Calculated properties

[r2SCAN+rVV10] alpha-gallium germanium telluride: unit-cell volume (hexagonal axes) = 498.2 Å³, number of atoms in the cell = 18, volume per atom = 27.68 Å³